Within r²SCAN, harmonic, MgGa2GeN4 (Pmn21) is found to have an edge wavenumber ratio ν_high/ν_low for the first gap in the r2SCAN lattice vibration spectrum (1 in the absence of a gap) of 1.24, a zero-point energy EZP from r2SCAN phonons of 80.6 meV atom⁻¹ and a DFT (r2SCAN) vibrational entropy at T = 298 K of 120.8 J/(mol K).
Within r²SCAN+U, Ca6MoO8 (I4/mmm) is found to have a S_vib at 50 K of 9 J/(mol K), a S_vib at 100 K of 52 J/(mol K), a S_vib at 200 K of 177 J/(mol K), a S_vib at 298 K of 288 J/(mol K), a S_vib at 600 K of 522 J/(mol K) and a S_vib at 1000 K of 706 J/(mol K).
Ni₂AuSn₂Sb₂ (R3̄m) was studied in PBEsol+DMFT, where its electronic heat capacity coefficient equals 9.359 mJ/(mol K²).
Within PBEsol, BaSrAg2As2 (P-3m1) is found to have an absolute entropy at 298.15 K of 260.34 J/(mol K).
Within r2SCAN, Ba8AlSn2 (C2/m) is found to have a distance to the convex hull of 41 meV atom⁻¹, a cohesive energy of 2.83 eV atom⁻¹, a DOS at the Fermi level of 0.29 per eV per atom, a bare electronic specific heat coefficient γ of 7.6 mJ/(mol K²) and a density ρ of 4.43 g/cm³.
Within r2SCAN, MgTeO₄ (P2/c) is found to have a S_vib at 50 K of 3.0 J/(mol K), a S_vib at 100 K of 16.2 J/(mol K), a S_vib at 200 K of 54.6 J/(mol K), a S_vib at 298 K of 91.8 J/(mol K), a S_vib at 600 K of 177.6 J/(mol K) and a S_vib at 1000 K of 249.6 J/(mol K).
a-CoHfAlCr (atomic ratio Co:Hf:Al:Cr = 72:15:7:6) was studied in r2SCAN (remark: a learned potential made the glass), where its phonon entropy at 300 K equals 3.81 k_B per atom and its zero-point vibrational energy equals 34.5 meV atom⁻¹.
In experiments on CaAl2Si2 (CaAl2Si2 type, P-3m1), the Sommerfeld coefficient is 0.52 mJ/(mol K²) (relaxation calorimetry). CaAl₂Si₂ (I4/mmm) was studied in r2SCAN, where its distance to the convex hull equals 116 meV atom⁻¹, its cohesive energy equals 3.96 eV atom⁻¹, its DOS at the Fermi level equals 0.28 per eV per atom, its bare electronic specific heat coefficient γ equals 3.30 mJ/(mol K²) and its density ρ equals 2.63 g/cm³.
Y7Ga2Te2 (Imm2) was studied in r2SCAN, where its distance to the convex hull equals 1 meV atom⁻¹, its cohesive energy equals 4.44 eV atom⁻¹, its DOS at the Fermi level equals 0.47 per eV per atom, its bare electronic specific heat coefficient γ equals 12.1 mJ/(mol K²), its density ρ equals 5.48 g/cm³ and its ΔEf with SOC equals -0.890 eV atom⁻¹.
Within r2SCAN, Hf₆IrSn (R3̄) is found to have a distance to the convex hull of 93 meV atom⁻¹, a cohesive energy of 6.43 eV atom⁻¹, a DOS at the Fermi level of 0.57 per eV per atom, a bare electronic specific heat coefficient γ of 10.80 mJ/(mol K²), a density ρ of 13.74 g/cm³ and a ΔEf with SOC of -0.369 eV atom⁻¹.
Experimentally, Sr2RuO4 (I4/mmm) has a Sommerfeld coefficient of 38.99 mJ/(mol K²) (K2NiF4-type, specific heat). layered perovskite Sr2RuO4 (I4/mmm) was studied in PBEsol+DMFT, where its electronic heat capacity coefficient equals 18.865 mJ/(mol K²).
InGaSn₆ (P4/mmm) was studied in r2SCAN, where its distance to the convex hull equals 211 meV atom⁻¹, its cohesive energy equals 2.89 eV atom⁻¹, its DOS at the Fermi level equals 0.49 per eV per atom, its bare electronic specific heat coefficient γ equals 9.36 mJ/(mol K²), its density ρ equals 7.13 g/cm³ and its ΔEf with SOC equals 0.215 eV atom⁻¹.
Within r2SCAN, BaMg₃Zn₂ (P6/mmm) is found to have a distance to the convex hull of 13 meV atom⁻¹, a cohesive energy of 1.83 eV atom⁻¹, a DOS at the Fermi level of 0.48 per eV per atom, a bare electronic specific heat coefficient γ of 6.84 mJ/(mol K²) and a density ρ of 3.77 g/cm³.
MgRh₅Al₆ (Immm) was studied in r2SCAN, where its distance to the convex hull equals 62 meV atom⁻¹, its cohesive energy equals 5.14 eV atom⁻¹, its DOS at the Fermi level equals 0.30 per eV per atom, its bare electronic specific heat coefficient γ equals 8.4 mJ/(mol K²) and its density ρ equals 7.06 g/cm³.
Within PBEsol+DMFT, NiAu₃ (P4/mmm) (-3% biaxial strain in the (001) plane) is found to have an electronic heat capacity coefficient of 8.660 mJ/(mol K²).
Y3Fe2Cd (P4/mmm) (on the lattice of Y3Fe2Zn) was studied in PBEsol+DMFT, where its electronic heat capacity coefficient equals 45.558 mJ/(mol K²).